Calculated properties

1. Pd$_{2}$PtCd in Cmmm: r²SCAN imaginary part of the dielectric constant due to interband transitions at 3 eV 9.3, imaginary part of the dielectric constant due to interband transitions at 5 eV 5.1
2. Mg$_{4}$Pt$_{2}$GaSi in P-6m2: r²SCAN formation energy per atom -0.70 eV per atom
3. LiGeSbO5 in C2/c: r²SCAN average Li Bader charge 0.93 e, average Ge Bader charge 2.50 e, average Sb Bader charge 3.15 e, average O Bader charge -1.32 e
4. TmBe$_{13}$ in Fm-3c, neutral Be monovacancy (V$_{Be}$), 8b site (0, 0, 0), under Be-rich conditions: r²SCAN unrelaxed defect formation energy 0.98 eV
5. Ag$_{5}$Au$_{12}$Ga$_{2}$ in C2/m: r²SCAN formation energy per atom -0.07 eV per atom
6. Fe5B2 in Cmmm, (111) surface, ending in B over Fe: r²SCAN average surface stress (f$_{xx}$ + f$_{yy}$)/2 (positive in tension) 2.8 N/m
7. CdWS4 in I41/a: LDA (remark: doubtful: it relaxed to a cell whose proportions differ from the given one's by over 8%) formation energy per atom -0.42 eV per atom
8. ordered Sn$_{0.3}$Ge$_{0.4}$Si$_{0.3}$ in Imm2, -0.75% biaxial strain parallel to (001): SevenNet-0 (machine-learned potential) volume per atom 25.8 A^3/atom
9. Rb$_{3}$CaHg$_{2}$Br$_{9}$ in P-3m1: r2SCAN+rVV10 energy above the convex hull 62 meV atom⁻¹, cohesion energy 2.75 eV per atom, density ρ 4.57 g/cm3, energy of formation including the spin-orbit interaction -1.444 eV per atom
10. Y$_{2}$VO$_{4}$(PO$_{4}$) in I-4m2, free carriers (electrons): HSE06+SOC absolute Seebeck coefficient S(T = 600 K) at doping level N = 1e+18 cm⁻³ -656 μV/K, absolute Seebeck coefficient S(T = 600 K) at doping level N = 1e+19 cm⁻³ -458 μV/K, absolute Seebeck coefficient S(T = 600 K) at doping level N = 1e+20 cm⁻³ -264 μV/K, absolute Seebeck coefficient S(T = 600 K) at doping level N = 1e+21 cm⁻³ -97 μV/K
11. LaOs$_{2}$Al$_{2}$B in P4/mmm: r²SCAN c$_{33}$ 250.8 GPa, c$_{44}$ 86.00 GPa, Poisson's ratio (Hill) 0.218, polycrystalline longitudinal sound velocity 5.624 km/s, polycrystalline transverse sound velocity 3.376 km/s, Debye temperature derived from elastic moduli 433.5 K
12. MgAl$_{2}$TeSe$_{3}$ in P1: r2SCAN+rVV10 single-crystal elastic constant C24 -4.8 GPa, single-crystal elastic constant C25 -1.5 GPa, single-crystal elastic constant C26 0.4 GPa, single-crystal elastic constant C34 -3.1 GPa, single-crystal elastic constant C35 -3.7 GPa, single-crystal elastic constant C36 0.2 GPa
13. Sc$_{4}$Pt$_{5}$Cu in P4/mmm: r²SCAN absorption cross section per unit volume of a small sphere in water from 400 to 700 nm 21 μm²/μm³, absorption cross section per unit volume of a small sphere in water from 700 to 1350 nm 7.1 μm²/μm³
14. ZnAlON in Pca21, at 600 K: r²SCAN single-grain lattice thermal conductivity κ$_{l}$ (a axis, 100 nm grain) 5.9 W/m·K, lattice thermal conductivity along the b axis within a single 100 nm grain 5.2 W/m·K, lattice thermal conductivity κ$_{L}$ of an individual 100 nm crystallite along the c axis 7.5 W/m·K
15. TlNb(PO$_{4}$)$_{2}$ in C2/m: r2SCAN shifted to the HSE06 gap E$_{onset}$ (direct absorption, α = 1/μm) 4.08 eV, calculated absorption onset relative to the band gap 0.33 eV, E$_{onset}$ (direct absorption, α = 10/μm) 4.23 eV, α$_{dir}$(589 nm) 0.00 per μm, ideal PCE at 0.5 μm absorber thickness (direct transitions only) 0.1 %
16. Pd3VSe4 in P-43m: r2SCAN+rVV10 Pd 4d orbital occupancy per atom 9.0, band center ε_4d − E$_{F}$ of occupied Pd states -3.12 eV, V 3d orbital occupancy per atom 4.0, band center ε_3d − E$_{F}$ of occupied V states -2.29 eV, Se 4p orbital occupancy per atom 4.3, band center ε_4p − E$_{F}$ of occupied Se states -3.97 eV